Cd2SiS4 (I-42m), +2% uniaxial strain along [100] by PET-OMat-S (machine-learned potential) -> ΔE vs. the undeformed cell 0.886 meV per atom, uniaxial stress σ (positive in tension) 0.561 GPa
Ho$_5$Pt$_2$Te$_2$ (Cmcm) by HSE06 -> mean atomic volume 28.4 Å³/atom